Simulation summary

amorphous Ga29Ge13Se58
functional: r2SCAN+rVV10
remark: a learned potential made the glass; this method failed its lab check; its conductivities tend to be low
AF thermal conductivity at 300 K: 0.223 W/mK
thermal diffusivity α at 300 K: 0.153 mm²/s

amorphous Si58N30H12 at 2.165 g/cm³
functional: r2SCAN+rVV10
remark: a learned potential made the glass; this method failed its lab check; its conductivities tend to be low
AF thermal conductivity at 300 K: 0.718 W/mK
thermal diffusivity α at 300 K: 0.434 mm²/s

amorphous Si47Hf32Y21 oxide
functional: r2SCAN+rVV10
remark: a learned potential made the glass; this method failed its lab check; its conductivities tend to be low
AF thermal conductivity at 300 K: 0.665 W/mK
thermal diffusivity α at 300 K: 0.311 mm²/s

amorphous C48Si24H17N11 at 2.018 g/cm³
functional: r2SCAN+rVV10
remark: a learned potential made the glass; this method failed its lab check; its conductivities tend to be low
AF thermal conductivity at 300 K: 0.841 W/mK
thermal diffusivity α at 300 K: 0.497 mm²/s

amorphous Bi16Nb15Te69 oxide
functional: r2SCAN+rVV10
remark: a learned potential made the glass; this method failed its lab check; its conductivities tend to be low
AF thermal conductivity at 300 K: 0.528 W/mK
thermal diffusivity α at 300 K: 0.255 mm²/s

Te-Sb-Ge glass (33 at.% Sb and 27 at.% Ge, balance Te)
functional: r2SCAN+rVV10
remark: a learned potential made the glass; this method failed its lab check; its conductivities tend to be low
AF thermal conductivity at 300 K: 0.154 W/mK
thermal diffusivity α at 300 K: 0.123 mm²/s

C:H glass (21 at.% H, ρ = 2.713 g/cm³)
functional: r2SCAN+rVV10
remark: a learned potential made the glass; the glass is under strong stress; this method failed its lab check; its conductivities tend to be low
AF thermal conductivity at 300 K: 1.83 W/mK
thermal diffusivity α at 300 K: 0.951 mm²/s

lanthanum silicon hafnium aluminum oxide glass (La<sub>0.62</sub>Si<sub>0.23</sub>Hf<sub>0.09</sub>Al<sub>0.06</sub>O<sub>1.66</sub>)
functional: r2SCAN+rVV10
remark: a learned potential made the glass; this method failed its lab check; its conductivities tend to be low
AF thermal conductivity at 300 K: 0.669 W/mK
thermal diffusivity α at 300 K: 0.320 mm²/s

LaHfON glass (23.8 at.% La, 14.6 at.% Hf, 55.5 at.% O and 6.2 at.% N)
functional: r2SCAN+rVV10
remark: a learned potential made the glass; this method failed its lab check; its conductivities tend to be low
AF thermal conductivity at 300 K: 0.747 W/mK
thermal diffusivity α at 300 K: 0.341 mm²/s

tantalum silicon germanium oxide glass (Ta<sub>0.74</sub>Si<sub>0.18</sub>Ge<sub>0.08</sub>O<sub>2.37</sub>)
functional: r2SCAN+rVV10
remark: a learned potential made the glass; this method failed its lab check; its conductivities tend to be low
AF thermal conductivity at 300 K: 0.616 W/mK
thermal diffusivity α at 300 K: 0.302 mm²/s

amorphous C57Si27H16 at 2.452 g/cm³
functional: r2SCAN+rVV10
remark: a learned potential made the glass; this method failed its lab check; its conductivities tend to be low
AF thermal conductivity at 300 K: 1.00 W/mK
thermal diffusivity α at 300 K: 0.514 mm²/s

Si17.6B9.8P6.4O66.1 glass
functional: r2SCAN+rVV10
remark: a learned potential made the glass; this method failed its lab check; its conductivities tend to be low
AF thermal conductivity at 300 K: 0.767 W/mK
thermal diffusivity α at 300 K: 0.449 mm²/s